Computed values

Compound & Symmetry & System & Functional & Result \\
\hline
Na2NiCrF7 & Imma & (110) surface & DFT (r2SCAN) & surface energy 0.72 J/m2 \\
orthorhombic CrRh$_3$Zn$_2$ & Cmmm & - & DFT (r2SCAN) & elastic constant (C11) 346 GPa; elastic constant (C12) 91.4 GPa; elastic constant (C13) 166 GPa; elastic constant (C22) 344 GPa; elastic constant (C23) 164 GPa; elastic constant (C33) 274 GPa \\
γ''-NbNi$_3$ & I4/mmm & uniaxial strain ∥ [001]: +1% & DFT (r2SCAN) & density of states within about 0.2 eV of the Fermi level 0.393 states/eV per atom; mean Fermi velocity 4.229 10⁵ m/s; energy relative to the unstrained cell 0.725 meV/atom; uniaxial stress, positive in tension 2.142 GPa \\
hexagonal Y$_3$Mg$_3$Pt$_2$Cu & P-62m & - & DFT (r2SCAN) & permittivity at 633 nm (ε1) -7.2; permittivity at 633 nm (ε2) 20 \\